When AcPtBr (P-3m1) is calculated with r2SCAN+rVV10 shifted to the HSE06 gap, the theoretical optical absorption onset relative to E_g is 0.26 eV, the direct-transition absorption onset at α = 10 × 10⁴ cm⁻¹ is 1.38 eV, the α_direct at λ = 589 nm is 20 per μm and the theoretical maximum power conversion efficiency of a 0.5 μm thick solar cell from direct absorption is 25.3 %.

When rhombohedral Mg₄Li₃Ge (R3̄m) is calculated with r2SCAN, the volume per atom is 18.8 Å³/atom.

We ran PET-MAD-S 1.6 (machine-learned potential) on trigonal Ca₂Cu₃ (P3̄m1) and found that its min. optical phonon freq. at Γ (imag. as negative) is 88.04 cm^-1.

When tetragonal MoMn₂Al₅ (I4/mmm) is calculated with HSE06, the magnetic moment is 0.85 Bohr magnetons per atom.

When orthorhombic CuGe₂P₃ (Imm2) is calculated with r2SCAN, the phonon band centre is 246 cm^-1, the Debye temperature from the mean phonon frequency is 472 K, the width of the largest phonon bandgap is 92 cm^-1, the zero-point energy is 45.8 meV atom⁻¹ and the specific heat c_v at 298 K is 0.433 J g⁻¹ K⁻¹. Experimentally, CuGe2P3 (phase not stated) has a Debye temperature of 429 K (from elastic constants).

We ran r2SCAN on the (010) surface of CuZrF6 (P-1) (ending in F over 2 F, from the bulk band edges) and found that its conduction band minimum below the vacuum level is 6.82 eV.

When tetragonal Hf₄AgIn₃ (I4/mmm) is calculated with r2SCAN, the nearest-neighbour bond length d(Hf–Ag) is 3.06 Å, the nearest-neighbour bond length d(Hf–In) is 3.06 Å and the d_NN(In–In) is 3.09 Å.

When perovskite gadolinium manganite is calculated with r2SCAN+rVV10, the spin contribution to the Gd magnetic moment is 6.85 μ_B and the spin contribution to the Mn magnetic moment is 3.27 μ_B.

When orthorhombic EuGe₂ (europium digermanide) (Cmmm) is calculated with r2SCAN, the europium 5d density of states at the Fermi energy per eV per europium atom is 0.28, the europium 4f density of states at the Fermi energy per eV per europium atom is 0.47, the germanium 4s density of states at the Fermi energy per eV per germanium atom is 0.087 and the germanium 4p density of states at the Fermi energy per eV per germanium atom is 0.20.

When tetragonal Ti₂TaZn₃ (P4/mmm) is calculated with r2SCAN, the interband contribution to ε_2 at 0.5 eV is 37, the interband contribution to ε_2 at 0.75 eV is 25, the interband contribution to ε_2 at 1 eV is 23, the interband contribution to ε_2 at 1.25 eV is 24, the interband contribution to ε_2 at 1.5 eV is 23 and the interband contribution to ε_2 at 2 eV is 18.

When orthorhombic Ba₂LaGaS₅ (Cmc2₁) is calculated with r2SCAN+rVV10, the energy above the hull (EAH) is 44 meV atom⁻¹, the E_coh is 5.07 eV per atom and the ρ is 4.36 g/cc.

We ran r2SCAN+U+rVV10 on CsRbCo2Cl6 (C2/c) and found that its heat of formation is -1.52 eV per atom.

When W replacing Zr (WZr) in MAX-phase Zr₂InN (substituted fraction x = 1/16) is calculated with PBEsol, the energy of substitution is 2.82 eV.

When cubic CsNa₂Bi (Fm3̄m) (with the lattice vectors of CsNa₂Sb) is calculated with AM05, the theoretical minimum vertical band gap is 0.184 eV.

We ran r2SCAN on tetragonal SnRuSbO₆ (P4₂nm) and found that its mean Sn on-site force constant is 405 N/m, its mean Ru on-site force constant is 484 N/m, its mean Sb on-site force constant is 502 N/m and its mean O on-site force constant is 241 N/m.

When monoclinic NiMn₂(PO₄)₃ (C2) is calculated with r2SCAN+U, the energy above the hull (EAH) is 41 meV atom⁻¹ and the ρ is 3.61 g/cc.

When a S self-interstitial (Sᵢ) in bulk Janus 3R-molybdenum sulfide selenide (Δμ at the growth limit of lowest defect ΔH_f) is calculated with r2SCAN+rVV10 with HSE06 band edges, the defect formation enthalpy with the Fermi energy at midgap is 3.40 eV.

When a neutral O vacancy (site 6 of 8) in Al2TaNbO8 (Cm) (36-atom cell) is calculated with GW (G0W0@r2SCAN), the theoretical largest energy gap near the Fermi level is 2.788 eV and the theoretical occupied-unoccupied gap is 2.335 eV.

When P4/nmm Ba2OTe(001) on Fm-3m TmN(100) is calculated with r2SCAN+rVV10 with HSE06 band edges (remark: 4f levels left out), the VBO (Ba₂OTe relative to TmN) is -0.665 eV and the CBO (Ba₂OTe relative to TmN) is 0.815 eV.

When P-4m2 AlGaAs2(001) [zincblende (100)] on I-42d ZnSnSb2(100) is calculated with r2SCAN+rVV10 with HSE06 band edges, the VBO (AlGaAs₂ relative to ZnSnSb₂) is -0.91 eV and the CBO (AlGaAs₂ relative to ZnSnSb₂) is 0.48 eV.

We ran r2SCAN+rVV10 on LiTiO2F (C2/m) and found that its ρ is 3.35 g/cc, its energy above the lowest-energy combination of other phases is 57 meV atom⁻¹ and its E_coh is 5.88 eV per atom.

When trigonal Li₂SnI₆ (P3̄1m) is calculated with r2SCAN+rVV10, the energy above the hull (EAH) is 7 meV atom⁻¹, the E_coh is 2.54 eV per atom, the ρ is 4.77 g/cc and the formation energy with SOC is -0.817 eV per atom.

We ran r2SCAN+rVV10 on CsPdScCl6 (P312) and found that its heat of formation is -1.85 eV per atom.

We ran r2SCAN on monoclinic Bi₂CuSbO₆ (P2₁/c) and found that its average Bader volume of Bi is 17.7 Å^3, its average Bader volume of Cu is 13.8 Å^3, its average Bader volume of Sb is 9.0 Å^3 and its average Bader volume of O is 13.1 Å^3.

When YRhIn5 (P4/mmm) is calculated with r2SCAN, the volume per atom is 22.8 Å³/atom.

When tetragonal Ba₂ScO₃F (P4/nmm) (uniaxially strained by -2.4% along [001]) is calculated with vdW-DF-C09, the E(ε) − E(0) is 3.651 meV atom⁻¹ and the σ_uniaxial (tensile > 0) is -2.994 GPa.

When monoclinic AgZnCl₃ (C2/c) is calculated with r2SCAN+rVV10, the average net Bader charge per Ag atom is 0.64 e, the average net Bader charge per Zn atom is 1.18 e and the average net Bader charge per Cl atom is -0.61 e.

We ran r2SCAN on trigonal ordered AgGa₀.₅Al₀.₅O₂ (P3̄m1) and found that its percent change in lattice parameter a per 1% change in volume is 0.39 and its Δc/c (%) per 1% ΔV/V is 0.22.

When hexagonal Sr₂Mg₁₇ (101̄0) (P6₃/mmc) (top layer half a plane of Sr₂Mg₂, then 2 Mg) is calculated with r2SCAN, the Δz of surface Sr (positive away from the slab center) is -0.24 Å and the Δz of surface Mg (positive away from the slab center) is -0.13 Å.

We ran r2SCAN on RhAu3Zn7 (Cmcm) and found that its DOS(E_F) is 0.28 per eV per atom.

We ran LDA on a 2D sheet of Zr₃TaSe₈ and found that its D(E) averaged from about 0.4 eV below to about 0.4 eV above E_F is 0.335 states/eV per atom.

We ran r2SCAN shifted to the HSE06 gap on tetragonal Ba₃PtO₄ (I4/mmm) and found that its direct-transition absorption onset at α = 1 × 10⁴ cm⁻¹ is 3.17 eV, its theoretical optical absorption onset relative to E_g is 0.12 eV, its direct-transition absorption onset at α = 10 × 10⁴ cm⁻¹ is 3.53 eV, its α_direct at λ = 589 nm is 0.00 per μm and its theoretical maximum power conversion efficiency of a 0.5 μm thick solar cell from direct absorption is 2.8 %.